First-principles data

Ho3Te2Se2 (C2/m); r²SCAN+rVV10 (remark: 4f moments left out); net magnetic moment μ 0.00 μ_B/atom
Al1 Mo1 Ti4 (Cmmm, no. 65); r2SCAN meta-GGA; net magnetic moment μ 0.00 μ_B/atom
NbCoGa2 (P4/mmm); r²SCAN+rVV10; net magnetic moment μ 0.15 μ_B/atom
Bi1 Cs4 Nb1 O3 Rb1 (Pca2<sub>1</sub>, no. 29); r²SCAN+rVV10; net magnetic moment μ 0.00 μ_B/atom
F4 V1 (C2/m, no. 12); r²SCAN+U+rVV10; net magnetic moment μ 0.20 μ_B/atom
MgV2O4 (I41/amd), at 2.5 GPa; HSE06 hybrid DFT; net magnetic moment μ 0.00 μ_B/atom
Ga1 N1 Pb1 Sr2 (P2<sub>1</sub>/m, no. 11); r2SCAN meta-GGA; net magnetic moment μ 0.00 μ_B/atom
Hf1 In1 Te5 Y1 (Pm, no. 6); r²SCAN+rVV10; net magnetic moment μ 0.00 μ_B/atom
B2 Fe1 Ir5 Mg2 (P4/mbm, no. 127); r2SCAN meta-GGA; net magnetic moment μ 0.00 μ_B/atom
Na2 Ni1 O4 Sn1 (P2/m, no. 10), 120° spiral magnetic order; PBEsol+U; net magnetic moment μ 0.00 μ_B/atom
Ba1 Ga1 O5 W1 (C2/c, no. 15); r²SCAN+U; net magnetic moment μ 0.00 μ_B/atom
Ac1 Ba1 O6 Pu1 (P-31c, no. 163); r2SCAN meta-GGA; net magnetic moment μ 0.11 μ_B/atom